{"formula": "CsAuSnS3", "sg": "C2/m", "xc": "r2SCAN+rVV10", "5p-projected electron count per Cs site in the occupied bands": 6.0, "centre of gravity of the occupied Cs 5p states with respect to the top of the valence band [eV]": -7.84, "5d-projected electron count per Au site in the occupied bands": 9.5, "centre of gravity of the occupied Au 5d states with respect to the top of the valence band [eV]": -2.87, "5s-projected electron count per Sn site in the occupied bands": 1.2, "centre of gravity of the occupied Sn 5s states with respect to the top of the valence band [eV]": -8.21}
{"formula": "Ti2Co3In", "sg": "P-3m1", "xc": "r²SCAN", "3d-projected electron count per Ti site in the occupied bands": 2.9, "barycentre of the filled part of the Ti 3d band referenced to the Fermi energy [eV]": -2.13, "3d-projected electron count per Co site in the occupied bands": 7.9, "barycentre of the filled part of the Co 3d band referenced to the Fermi energy [eV]": -2.04, "5s-projected electron count per In site in the occupied bands": 1.2, "barycentre of the filled part of the In 5s band referenced to the Fermi energy [eV]": -6.76}
{"formula": "SrCu3As2", "sg": "C2/m", "xc": "r²SCAN", "3d-projected electron count per Cu site in the occupied bands": 9.8, "barycentre of the filled part of the Cu 3d band referenced to the Fermi energy [eV]": -3.11, "4s-projected electron count per As site in the occupied bands": 1.7, "barycentre of the filled part of the As 4s band referenced to the Fermi energy [eV]": -11.37, "4p-projected electron count per As site in the occupied bands": 4.3, "barycentre of the filled part of the As 4p band referenced to the Fermi energy [eV]": -3.46}
{"formula": "Ba2CoSbO6", "sg": "I4/mmm", "xc": "r2SCAN+U", "5p-projected electron count per Ba site in the occupied bands": 5.9, "centre of gravity of the occupied Ba 5p states with respect to the top of the valence band [eV]": -10.08, "3d-projected electron count per Co site in the occupied bands": 6.8, "centre of gravity of the occupied Co 3d states with respect to the top of the valence band [eV]": -4.82, "5s-projected electron count per Sb site in the occupied bands": 0.7, "centre of gravity of the occupied Sb 5s states with respect to the top of the valence band [eV]": -7.96}
{"formula": "RhPdCu3", "sg": "Cm", "xc": "r²SCAN", "4d-projected electron count per Rh site in the occupied bands": 8.4, "barycentre of the filled part of the Rh 4d band referenced to the Fermi energy [eV]": -2.54, "4d-projected electron count per Pd site in the occupied bands": 9.4, "barycentre of the filled part of the Pd 4d band referenced to the Fermi energy [eV]": -2.91, "3d-projected electron count per Cu site in the occupied bands": 9.8, "barycentre of the filled part of the Cu 3d band referenced to the Fermi energy [eV]": -2.55}
{"formula": "K5HF4", "sg": "C2/m", "xc": "r²SCAN", "3p-projected electron count per K site in the occupied bands": 6.0, "centre of gravity of the occupied K 3p states with respect to the top of the valence band [eV]": -12.51, "1s-projected electron count per H site in the occupied bands": 1.6, "centre of gravity of the occupied H 1s states with respect to the top of the valence band [eV]": -0.22, "2p-projected electron count per F site in the occupied bands": 5.8, "centre of gravity of the occupied F 2p states with respect to the top of the valence band [eV]": -3.08}
{"formula": "Ca2AgP", "sg": "P21/m", "xc": "r²SCAN", "4d-projected electron count per Ag site in the occupied bands": 9.9, "centre of gravity of the occupied Ag 4d states with respect to the top of the valence band [eV]": -5.12, "3p-projected electron count per P site in the occupied bands": 4.8, "centre of gravity of the occupied P 3p states with respect to the top of the valence band [eV]": -2.44}
{"formula": "Fr5Br4F", "sg": "I4", "xc": "r2SCAN+rVV10", "4p-projected electron count per Br site in the occupied bands": 5.8, "centre of gravity of the occupied Br 4p states with respect to the top of the valence band [eV]": -0.33, "2p-projected electron count per F site in the occupied bands": 5.8, "centre of gravity of the occupied F 2p states with respect to the top of the valence band [eV]": -1.07}
{"formula": "Pd5TlTe", "sg": "P4/mmm", "xc": "r²SCAN", "5s-projected electron count per Te site in the occupied bands": 1.7, "barycentre of the filled part of the Te 5s band referenced to the Fermi energy [eV]": -13.20, "5p-projected electron count per Te site in the occupied bands": 4.0, "barycentre of the filled part of the Te 5p band referenced to the Fermi energy [eV]": -5.14}
{"formula": "KSn3Br7", "sg": "C2/m", "xc": "r2SCAN+rVV10", "3p-projected electron count per K site in the occupied bands": 6.0, "centre of gravity of the occupied K 3p states with respect to the top of the valence band [eV]": -13.42, "5s-projected electron count per Sn site in the occupied bands": 2.0, "centre of gravity of the occupied Sn 5s states with respect to the top of the valence band [eV]": -5.21, "5p-projected electron count per Sn site in the occupied bands": 1.4, "4p-projected electron count per Br site in the occupied bands": 5.4}
{"formula": "Sr3Rh2", "sg": "Cmmm", "xc": "r²SCAN", "4d-projected electron count per Rh site in the occupied bands": 8.7, "barycentre of the filled part of the Rh 4d band referenced to the Fermi energy [eV]": -2.08}
{"formula": "SrPd2Bi3", "sg": "C2/m", "xc": "r2SCAN+rVV10", "4d-projected electron count per Pd site in the occupied bands": 9.4, "barycentre of the filled part of the Pd 4d band referenced to the Fermi energy [eV]": -3.01, "6s-projected electron count per Bi site in the occupied bands": 1.8, "barycentre of the filled part of the Bi 6s band referenced to the Fermi energy [eV]": -11.05, "6p-projected electron count per Bi site in the occupied bands": 3.3, "barycentre of the filled part of the Bi 6p band referenced to the Fermi energy [eV]": -3.02}
{"formula": "NdAgP4O12", "sg": "P21/c", "xc": "r²SCAN", "4d-projected electron count per Ag site in the occupied bands": 10, "centre of gravity of the occupied Ag 4d states with respect to the top of the valence band [eV]": -0.72, "5d-projected electron count per Nd site in the occupied bands": 1.1, "centre of gravity of the occupied Nd 5d states with respect to the top of the valence band [eV]": -4.63, "3p-projected electron count per P site in the occupied bands": 1.1, "centre of gravity of the occupied P 3p states with respect to the top of the valence band [eV]": -6.46}
{"formula": "Ni4PtZn5", "sg": "P4/mmm", "xc": "r²SCAN", "3d-projected electron count per Ni site in the occupied bands": 9.1, "barycentre of the filled part of the Ni 3d band referenced to the Fermi energy [eV]": -1.80, "5d-projected electron count per Pt site in the occupied bands": 9.3, "barycentre of the filled part of the Pt 5d band referenced to the Fermi energy [eV]": -3.54, "3d-projected electron count per Zn site in the occupied bands": 10, "barycentre of the filled part of the Zn 3d band referenced to the Fermi energy [eV]": -7.45}
{"formula": "TlSi3As3", "sg": "Pbam", "xc": "r2SCAN+rVV10", "6s-projected electron count per Tl site in the occupied bands": 1.9, "centre of gravity of the occupied Tl 6s states with respect to the top of the valence band [eV]": -5.50, "6p-projected electron count per Tl site in the occupied bands": 1.0, "3p-projected electron count per Si site in the occupied bands": 2.6, "4s-projected electron count per As site in the occupied bands": 1.6, "centre of gravity of the occupied As 4s states with respect to the top of the valence band [eV]": -11.10}
{"formula": "CsScVF6", "sg": "Imma", "xc": "r2SCAN+U", "2p-projected electron count per F site in the occupied bands": 5.7, "centre of gravity of the occupied F 2p states with respect to the top of the valence band [eV]": -6.92}
{"formula": "La2Ge5", "sg": "Cmmm", "xc": "r²SCAN", "5d-projected electron count per La site in the occupied bands": 2.2, "barycentre of the filled part of the La 5d band referenced to the Fermi energy [eV]": -2.53, "4f-projected electron count per La site in the occupied bands": 0.2, "barycentre of the filled part of the La 4f band referenced to the Fermi energy [eV]": -1.56, "4s-projected electron count per Ge site in the occupied bands": 1.4, "barycentre of the filled part of the Ge 4s band referenced to the Fermi energy [eV]": -8.02}
{"formula": "Y6Si2BiSe3", "sg": "C2/m", "xc": "r2SCAN+rVV10", "4d-projected electron count per Y site in the occupied bands": 2.0, "barycentre of the filled part of the Y 4d band referenced to the Fermi energy [eV]": -2.99, "3p-projected electron count per Si site in the occupied bands": 3.3, "barycentre of the filled part of the Si 3p band referenced to the Fermi energy [eV]": -1.74, "6s-projected electron count per Bi site in the occupied bands": 1.5, "barycentre of the filled part of the Bi 6s band referenced to the Fermi energy [eV]": -11.28}
{"formula": "RbCd2GaO4", "sg": "I-42m", "xc": "r²SCAN", "4p-projected electron count per Rb site in the occupied bands": 5.9, "centre of gravity of the occupied Rb 4p states with respect to the top of the valence band [eV]": -8.82, "4d-projected electron count per Cd site in the occupied bands": 9.9, "centre of gravity of the occupied Cd 4d states with respect to the top of the valence band [eV]": -6.62, "4s-projected electron count per Ga site in the occupied bands": 0.5, "centre of gravity of the occupied Ga 4s states with respect to the top of the valence band [eV]": -4.61}
{"formula": "La12InGe5", "sg": "Immm", "xc": "r²SCAN", "5p-projected electron count per In site in the occupied bands": 2.4, "barycentre of the filled part of the In 5p band referenced to the Fermi energy [eV]": -1.02, "4s-projected electron count per Ge site in the occupied bands": 1.3, "barycentre of the filled part of the Ge 4s band referenced to the Fermi energy [eV]": -8.14, "4p-projected electron count per Ge site in the occupied bands": 2.8, "barycentre of the filled part of the Ge 4p band referenced to the Fermi energy [eV]": -2.11}
{"formula": "La6RuZn2", "sg": "Amm2", "xc": "r²SCAN", "3d-projected electron count per Zn site in the occupied bands": 9.9, "barycentre of the filled part of the Zn 3d band referenced to the Fermi energy [eV]": -7.05}
{"formula": "K3Ag2Cl6", "sg": "I4/mmm", "xc": "r2SCAN+rVV10", "3p-projected electron count per K site in the occupied bands": 6.0, "barycentre of the filled part of the K 3p band referenced to the Fermi energy [eV]": -12.39, "4d-projected electron count per Ag site in the occupied bands": 9.7, "barycentre of the filled part of the Ag 4d band referenced to the Fermi energy [eV]": -3.03, "3p-projected electron count per Cl site in the occupied bands": 5.7, "barycentre of the filled part of the Cl 3p band referenced to the Fermi energy [eV]": -2.29}
{"formula": "Na5AcBr8", "sg": "I-4", "xc": "r2SCAN+rVV10", "6d-projected electron count per Ac site in the occupied bands": 1.7, "5f-projected electron count per Ac site in the occupied bands": 0.4, "centre of gravity of the occupied Ac 5f states with respect to the top of the valence band [eV]": -1.14, "4p-projected electron count per Br site in the occupied bands": 5.6, "centre of gravity of the occupied Br 4p states with respect to the top of the valence band [eV]": -1.13}
{"formula": "BiTiO3Cl", "sg": "C2/m", "xc": "r2SCAN+rVV10", "2p-projected electron count per O site in the occupied bands": 4.9, "centre of gravity of the occupied O 2p states with respect to the top of the valence band [eV]": -2.59, "3p-projected electron count per Cl site in the occupied bands": 5.5, "centre of gravity of the occupied Cl 3p states with respect to the top of the valence band [eV]": -1.75}